Ba$_{2}$Mg$_{2}$GeSi in P4mm by r2SCAN meta-GGA → unit cell volume (6 atoms) 171.3 Å³
TiSiN$_{2}$O in Cc by r2SCAN meta-GGA → unit cell volume (20 atoms) 281.6 Å³
Cd$_{2}$HgTe$_{3}$ in P3m1 by r2SCAN meta-GGA → unit cell volume (Z = 1) 212.0 Å³
Ni$_{2}$SSe$_{3}$ in C2/m by rev-vdW-DF2 → unit cell volume 413.5 Å³, number of formula units Z 4, volume per atom 17.23 Å³
LuOBr in R-3m by r²SCAN+D4 → unit cell volume (hexagonal axes) 359.6 Å³, number of formula units Z 6
Ti$_{2}$Cr$_{2}$C$_{3}$ in R-3m by DFT (PBEsol) → unit cell volume (hexagonal axes, 21 atoms) 209.9 Å³
Fe$_{3}$B$_{2}$ in Immm by MACE-MPA-0 (machine-learned potential) → unit cell volume (Z = 2) 87.57 Å³
C$_{14}$H$_{4}$Br$_{6}$N$_{4}$ in P-1 by PBEsol+D3 → unit cell volume (Z = 1) 402.7 Å³, volume per atom 14.38 Å³
LiAgIn$_{2}$Se$_{4}$ in I-4 by PET-MAD-S 1.6 (machine-learned potential) → unit cell volume (16 atoms) 433.5 Å³
TiW$_{2}$NbO$_{8}$ in Cmm2 by r2SCAN meta-GGA → unit cell volume 267.2 Å³, number of formula units Z 2, volume per atom 11.13 Å³
SrMgCl4 in Cmmm by DFT-LDA → unit cell volume 310.7 Å³, number of formula units Z 2
pyrite-type SnO2 in Pa-3 by SOGGA11 → unit cell volume (12 atoms) 134.6 Å³
Ba$_{11}$Sr$_{4}$MgO$_{16}$ in I4/mmm by r²SCAN0 → unit cell volume (64 atoms) 1240 Å³
Rb$_{4}$Au$_{4}$Se$_{2}$TeS in Imm2 by r²SCAN+SOC → unit cell volume 807.8 Å³, number of atoms in the cell 24
V3Tc3MnRu in R-3m by r2SCAN meta-GGA → unit cell volume (hexagonal axes, 24 atoms) 324.0 Å³
LaMgNi4B4 in C2 by r2SCAN meta-GGA → unit cell volume 242.2 Å³, number of formula units Z 2